Heusler SnCo2Sc
functional: PBEsol+DMFT
largest long-lived d-shell local moment in the paramagnetic state: 0.494 Bohr magnetons
instantaneous d-shell moment (maximum over sites): 1.436 Bohr magnetons
quasiparticle mass enhancement 1/Z: 2.074

ZrTe2O6 in Pa-3
functional: r2SCAN+rVV10
mass per unit volume: 4.35 g/cm^3
ΔE vs. competing phases: 64 meV atom⁻¹
cohesive energy: 5.08 eV per atom